DFT results

[a learned potential, harmonic, on a structure that the potential relaxed and DFT didn't] BNSO5F2 [P1]: lowest zone-center optical phonon frequency (MLIP, imaginary shown as negative) = 62 1/cm, ML-potential frequency of the top Gamma-point phonon excluding the LO shift = 2395 1/cm, lowest cell-doubling zone-boundary phonon frequency (MLIP, imaginary modes shown as negative) = 20 1/cm, most negative phonon frequency (MLIP, 0 if no imaginary modes) = 0 1/cm, maximum phonon frequency (machine-learning potential) = 2398 1/cm, average phonon frequency from a machine-learning interatomic potential = 560 1/cm
[a learned potential, harmonic, on a structure that the potential relaxed and DFT didn't] LaMnSbO6 [P312]: lowest zone-center optical phonon frequency (MLIP, imaginary shown as negative) = 133 1/cm, ML-potential frequency of the top Gamma-point phonon excluding the LO shift = 705 1/cm, lowest cell-doubling zone-boundary phonon frequency (MLIP, imaginary modes shown as negative) = 52 1/cm, most negative phonon frequency (MLIP, 0 if no imaginary modes) = 0 1/cm, maximum phonon frequency (machine-learning potential) = 730 1/cm, average phonon frequency from a machine-learning interatomic potential = 388 1/cm
[PET-MAD, harmonic, on a structure that the potential relaxed and DFT didn't] ScSi3N5 [P21/m]: lowest zone-center optical phonon frequency (MLIP, imaginary shown as negative) = 126 1/cm, ML-potential frequency of the top Gamma-point phonon excluding the LO shift = 1059 1/cm, lowest cell-doubling zone-boundary phonon frequency (MLIP, imaginary modes shown as negative) = 64 1/cm, most negative phonon frequency (MLIP, 0 if no imaginary modes) = 0 1/cm, maximum phonon frequency (machine-learning potential) = 1078 1/cm, average phonon frequency from a machine-learning interatomic potential = 555 1/cm